Crystal	Symmetry	Functional	Result
HoMo6S8	R-3, no. 148	r2SCAN	cell volume V (hexagonal axes, 45 atoms) 814.0 Å³
Hf3SSe3Te2	P3m1, no. 156	BEEF-vdW	unit cell volume 258.9 Å³; number of atoms in the cell 9; volume per atom 28.77 Å³
NiBi2SnO6	R3, no. 146	MACE-MPA-0 (machine-learned potential)	unit cell volume (hexagonal axes) 405.6 Å³; number of formula units Z 3
Sc2InC	R-3m, no. 166	HSE06	unit cell volume (hexagonal axes, 12 atoms) 222.5 Å³
LuAuSn	P63mc	PBEsol	cell volume 132.4 Å³; number of atoms in the cell 6; volume per atom 22.06 Å³
Zr7Ir3	P63mc	r2SCAN	cell volume V (Z = 2) 423.8 Å³
TiCoNiSi6	P3m1	PBE	cell volume (Z = 1) 128.3 Å³
La3Au4In4	Immm	r2SCAN	unit cell volume 543.4 Å³; number of atoms in the cell 22
Na2HAt	P4/nmm, no. 129	r2SCAN	cell volume 199.9 Å³; number of atoms in the cell 8
SrRu2SiAs	I4mm, no. 107	PET-OMat-S (machine-learned potential)	unit-cell volume 191.0 Å³; number of atoms in the cell 10; volume per atom 19.10 Å³
TaNbS2Te2	P3m1, no. 156	optB88-vdW	volume of the unit cell (6 atoms) 144.7 Å³
PdPt2Ag	R-3m	r2SCAN	cell volume (hexagonal axes, Z = 3) 187.0 Å³
Zn4Te3Se	P-43m, no. 215	Stillinger-Weber (force field)	unit cell volume 215.1 Å³; number of atoms in the cell 8; volume per atom 26.89 Å³
Nb3WS8	C2/m, no. 12	rVV10	volume of the conventional unit cell (24 atoms) 466.7 Å³; volume per atom 19.45 Å³
LaLuTa2O8	C2	r2SCAN	unit cell volume (24 atoms) 308.2 Å³
defect chalcopyrite CdGa2Se4	I-4	PET-OMAD-S (machine-learned potential)	unit-cell volume (Z = 2) 353.8 Å³
V2CrB6	P6/mmm, no. 191	r2SCAN	volume of the conventional unit cell (Z = 1) 70.38 Å³
Li3As	Pm-3m, no. 221	PBEsol	cell volume V 60.87 Å³; number of atoms in the cell 4
La2Ni2Ge	Immm	r2SCAN	conventional cell volume (10 atoms) 201.9 Å³; volume per atom 20.19 Å³
tetragonal BiOI	-	PET-MAD-S 1.6+D3(BJ) (machine-learned potential)	conventional cell volume (6 atoms) 144.4 Å³
Ba2BiNbO6	C2/m, no. 12	PBEsol	unit-cell volume (20 atoms) 309.9 Å³
Ba3PbMg2F12	Amm2, no. 38	r2SCAN	unit cell volume (36 atoms) 521.4 Å³
BaCaHf2O6	Pmm2, no. 25	MACE-MPA-0 (machine-learned potential)	unit cell volume (10 atoms) 144.4 Å³; volume per atom 14.44 Å³
Sn6O	P-31c, no. 163	MACE-MPA-0 (machine-learned potential)	cell volume V (14 atoms) 334.3 Å³
CaV2O5	Pmmn, no. 59	r2SCAN	volume of the unit cell (16 atoms) 199.2 Å³; volume per atom 12.45 Å³
Pr4Mn8GeSi3C4	Pmm2	r2SCAN	volume of the conventional unit cell (20 atoms) 317.8 Å³; volume per atom 15.89 Å³
Bi2Sb6Se5STe6	Pm, no. 6	LDA	cell volume V 572.1 Å³; number of formula units Z 1; volume per atom 28.61 Å³
Sc6Zn2Al3In	I4mm, no. 107	r2SCAN	unit cell volume 468.0 Å³; number of formula units Z 2
PrRu2Al10	Cmcm, no. 63	r2SCAN	volume of the conventional unit cell (Z = 4) 853.3 Å³; volume per atom 16.41 Å³
In3AsSb2	Cmc21, no. 36	r2SCAN	conventional cell volume 652.3 Å³; number of formula units Z 4; volume per atom 27.18 Å³
4H-Ge	P63/mmc	PBEsol	volume of the unit cell 182.6 Å³; number of atoms in the cell 8
Ni3SnN	Pm-3m, no. 221	r2SCAN	unit-cell volume 57.84 Å³; number of formula units Z 1